DFT results

Al2B4AsP3Sb2 in Cm was studied in HSE06, where its average nearest-neighbor distance for phosphorus atoms equals 2.011 Å and its average nearest-neighbor distance for arsenic atoms equals 2.206 Å.